Task: estimate the DFT-r2SCAN result for SrCu2Al (R3m).
Answer: maximum ρλ over the transport axes 38.6 ×10⁻¹⁶ Ω m²

Task: estimate the r2SCAN+U result for cubic Rb2CeNpO6 (Fm-3m, No. 225).
Answer: energy above the convex hull 47 meV/atom and mass density 6.56 g/cm³

Q: What does r2SCAN+U+rVV10 and HSE06 give for VW2Se2S4 (P3m1)?
A: The static k value is 12.

Task: estimate the r2SCAN+rVV10 result for tetragonal KMnAs (P4/nmm, No. 129).
Answer: calculated E_gap 1.3 eV

Q: What does r2SCAN+rVV10 give for orthorhombic CaCuScTe3 (Pnma, No. 62)?
A: The mean Bader effective charge QB of Ca is 1.47 e, the mean Bader effective charge QB of Cu is 0.12 e, the mean Bader effective charge QB of Sc is 1.69 e and the mean Bader effective charge QB of Te is -1.09 e.

Task: estimate the DFT-r2SCAN result for hexagonal Sc2O2Te (P63/mmc, No. 194).
Answer: electronic density of states N(EF) with SO coupling 0.04 per eV per atom

Task: estimate the DFT-r2SCAN result for trigonal ZrTiInN (P-3m1, No. 164).
Answer: phonon MFP at 50% of cumulative κL at 300 K from the Boltzmann transport equation with r2SCAN 38.1 nm and proportion of heat-carrying phonon scattering due to four-phonon interactions in an r2SCAN BTE calculation at 300 K 7.1 %

Task: estimate the DFT-r2SCAN result for SrAg2P4O12 (P4/nbm) (at 600 K).
Answer: Λ_median of heat-carrying phonons 1.7 nm, v_median of heat-carrying phonons 1.9 km s⁻¹ and median lifetime of heat-carrying phonons 0.96 ps

Task: estimate the DFT-r2SCAN result for hexagonal CaNi6Si4 (P-6m2, No. 187) (remark: metallic, and in good metals electrons carry most of the heat).
Answer: electronic thermal conductivity from the Wiedemann–Franz law at 300 K 29 W/(m·K), bulk-to-shear modulus ratio 2.38, longitudinal wave speed cL 6.63 km s⁻¹, vt 3.44 km s⁻¹, vm 3.85 km s⁻¹, Debye characteristic temperature 494 K and κL,min 1.4 W/(m·K)

Q: What does DFT-r2SCAN give for tetragonal YMg3Pd12 (P4/mmm, No. 123)?
A: The ΔEf is -0.6 eV/atom.

Q: What does DFT-r2SCAN give for a substitutional niobium impurity at the molybdenum site next to a substitutional nitrogen impurity at the sulfur site (Nb_Mo–N_S) in 2H-MoS2 (P63/mmc, No. 194)?
A: The binding energy of the complex (positive means attraction) for N_S^{×} + Nb_Mo′ → (N_S-Nb_Mo)′ is 0.00 eV and the binding energy of the complex (positive means attraction) for N_S′ + Nb_Mo′ → (N_S-Nb_Mo)′′ is -0.47 eV.

Task: estimate the r2SCAN + spin-orbit coupling result for electrons in CsPt2Se3 (R-3m) (remark: The undoped crystal's own electrons and holes change the coefficient by 10 μV/K or more up to 10¹⁸ per cm³ at 900 K, and the second set's often at heavier doping and lower temperature too. Those values hang on the gap, and on giving electrons and holes the same relaxation time. r2SCAN usually makes a gap too narrow. HSE06 gives these bands a gap of 1.59 eV).
Answer: Seebeck coefficient at 300 K and a carrier concentration of 1e+18 cm⁻³ -498 uV/K, Seebeck coefficient at 300 K and a carrier concentration of 1e+19 cm⁻³ -302 uV/K, Seebeck coefficient at 300 K and a carrier concentration of 1e+20 cm⁻³ -128 uV/K and Seebeck coefficient at 300 K and a carrier concentration of 1e+21 cm⁻³ -33 uV/K

Q: What does DFT-r2SCAN give for the (1 0 0) facet of tetragonal Ba2Sr2P2O (I4/mmm, No. 139) (7.2 Å film)?
A: The electron work function is 2.5 eV.

Task: estimate the DFT-r2SCAN result for the (1 1 1) facet of L12 ScIr3 (Pm-3m, No. 221) (ScIr3-terminated, with ScIr3 beneath).
Answer: E_surf 2.2 J m-2

Task: estimate the r2SCAN+rVV10 result for triclinic C10H23NOZn (P-1, No. 2).
Answer: unsigned quadrupole coupling constant (QCC) of Zn 39.2 MHz, highest ν_NQR(Zn) 11.6 MHz, zz component of the O electric-field-gradient tensor in its principal axis system 15.5 ×10²¹ V/m², oxygen electric field gradient (EFG) asymmetry parameter 0.50, unsigned quadrupole coupling constant (QCC) of O 9.57 MHz and highest ν_NQR(O) 2.75 MHz

Task: estimate the DFT-r2SCAN result for RhLiZnGa (Pm) (+2.25% uniaxial strain along [001]).
Answer: lattice parameter along the a axis 4.921 angstrom, unit cell dimension b 4.175 angstrom, c-axis length 5.438 angstrom, mass density 7.340 g/cm³, mean nearest-neighbor separation 2.471 angstrom and shortest Rh–neighbor distance in the first coordination shell 2.506 angstrom

Task: estimate the DFT-r2SCAN result for orthorhombic Cd3Hg2S4Se (Imm2, No. 44).
Answer: mass density 7.394 g/cm³, mean nearest-neighbor separation 2.737 angstrom, lattice parameter along the a axis 3.901 angstrom, unit cell dimension b 5.553 angstrom, c-axis length 19.61 angstrom and average distance from the Hg site to its 6 nearest neighbors 2.780 angstrom

Q: What does r2SCAN+U+rVV10 give for monoclinic NiFeCl6 (C2/m, No. 12)?
A: The in-plane effective mass of holes is 1.2 m_0, the hole DOS mass mdh is 1.4 m_0, the effective density of states in the valence band at 300 K is 4.4e+19 cm^-3, the energy offset ΔE to the next same-spin valence band is 0.66 eV and the energy distance to the opposite-spin VBM is 0.37 eV.

Q: What does r2SCAN shifted to the HSE06 gap give for NH4BePO4 (Pna21)?
A: The absorption threshold for vertical transitions at α = 1 μm⁻¹ is 8.54 eV, the calculated offset of the absorption onset above the band gap is 1.42 eV, the absorption threshold for vertical transitions at α = 10 μm⁻¹ is 9.19 eV, the linear absorption coefficient (direct transitions, 589 nm) is 0.00 per μm and the maximum theoretical PV efficiency for a 0.5-micrometer-thick absorber (direct absorption only) is 0.0 %.

Task: estimate the HSE06 + spin-orbit coupling result for mobile holes (h⁺) in monoclinic CdAl4O7 (C2/c, No. 15).
Answer: Seebeck coefficient at 900 K and a carrier concentration of 1e+18 cm⁻³ 735 uV/K, Seebeck coefficient at 900 K and a carrier concentration of 1e+19 cm⁻³ 537 uV/K, Seebeck coefficient at 900 K and a carrier concentration of 1e+20 cm⁻³ 337 uV/K and Seebeck coefficient at 900 K and a carrier concentration of 1e+21 cm⁻³ 129 uV/K

Q: What does r2SCAN+D4 give for GaAlB3N5 (R3m)?
A: The electron band mass is 0.44 m_0.

Task: estimate the DFT-r2SCAN result for the (10-10) surface of SmOs2 (P63/mmc) (ending in Sm2Os over 2 Os).
Answer: electron work function 2.9 eV

Q: What does r2SCAN+rVV10 give for Cs2Sb4S7 (P21/c)?
A: The me* (DOS) is 0.90 m_0, the Nc at 300 K is 2.1e+19 cm^-3, the CB1–CB2 separation is 0.00 eV, the hole eff. mass is 2.5 m_0, the hole DOS mass mdh is 3.1 m_0 and the effective density of states in the valence band at 300 K is 1.4e+20 cm^-3.

Task: estimate the HSE06 + spin-orbit coupling result for mobile holes (h⁺) in hexagonal In2TeSe (P-6m2, No. 187).
Answer: Seebeck coefficient at 300 K and a carrier concentration of 1e+18 cm⁻³ 370 uV/K, Seebeck coefficient at 300 K and a carrier concentration of 1e+19 cm⁻³ 186 uV/K and Seebeck coefficient at 300 K and a carrier concentration of 1e+20 cm⁻³ 58 uV/K

Task: estimate the r2SCAN+rVV10 result for trigonal Na2CeN2 (P-3m1, No. 164).
Answer: volume per atom 15 Å³/atom

Q: What does r2SCAN+rVV10 give for F-43m LuNiSb(110) on R-3m RbHoSe2(10-14)?
A: The work per unit area to separate the interface into two free surfaces is 0.76 J m-2, the smallest cross-interface atomic separation is 2.84 angstrom and the interface dipole potential step ΔV is 0.66 eV.

Q: What does DFT-r2SCAN give for orthorhombic La2CuInSe5 (Pnma, No. 62)?
A: The me* (DOS) is 0.39 m_0, the Nc at 300 K is 6.2e+18 cm^-3, the CB1–CB2 separation is 0.00 eV, the hole eff. mass is 2.1 m_0, the hole DOS mass mdh is 2.1 m_0 and the effective density of states in the valence band at 300 K is 7.7e+19 cm^-3.

Q: What does DFT-r2SCAN give for tetragonal Ca4RhPd3 (P4/mmm, No. 123)?
A: The DOS at the Fermi level is 0.39 per eV per atom.

Q: What does DFT-r2SCAN give for Ni7PtSi8 (P-1) (at 600 K)?
A: The frequency ω at which the normalized cumulative κL of 100 nm grains reaches 50% is 64 cm^-1 and the frequency ω at which the normalized cumulative κL of 100 nm grains reaches 90% is 137 cm^-1.

Task: estimate the DFT-r2SCAN result for CaAg2Zn9 (R-3m).
Answer: R(450 nm) 68 %, R(550 nm) 63 %, R(633 nm) 63 % and R(650 nm) 63 %

Q: What does r2SCAN+U give for triclinic SrTi4O8 (P-1, No. 2)?
A: The root-mean-square displacement of Sr along one axis at 0 K is 0.045 angstrom, the root-mean-square displacement of Ti along one axis at 0 K is 0.041 angstrom and the root-mean-square displacement of O along one axis at 0 K is 0.054 angstrom.

Q: What does RPA@r2SCAN give for tetragonal HfRuRh2B (P4/mmm, No. 123)?
A: The ΔEf is -0.7 eV/atom.